Simulation summary

* SrCuTe0.733S0.267F in P4/nmm, configurationally random alloy: DFT-r2SCAN mixing energy 8.3 meV/atom, interaction parameter 0.169 eV per shared site, density 5.73 g/cm³, volume above Vegard's law 0.7 %
* double perovskite La2LiO6Ru, gap: G0W0, wavelength: 365, period: 100, width: 30, height: 150: r2SCAN with the gap of VASP's G0W0 from r2SCAN, with independent particles film's refractive index n at 365 nm 2.84, film's extinction coefficient k at 365 nm 0.26
* O6Pu2Th in P-3m1: DFT-r2SCAN mean electron mass 5.50 m_e
* BaF7Nb in P21/m: r2SCAN shifted to the HSE06 gap refractive index at long wavelengths 1.59, electronic permittivity 2.52, refractive index at 589 nm 1.60, birefringence at long wavelengths 0.015, birefringence at 589 nm 0.016, Abbe number 65